Simulation summary

compound; symmetry; functional; remark; energy relative to the P3m1 order [meV/atom]
monoclinic In4Sn4BiSb3; Cm, No. 8; MS0; doubtful: it includes the strain energy of another functional's geometry; 0.574